DFT results

r²SCAN+rVV10 run on monolayer WS2 stacked on monolayer MoS2 finished: interlayer binding energy = 17.9 meV Å⁻², d_int = 3.40 Å, interface dipole potential step = -0.0200 eV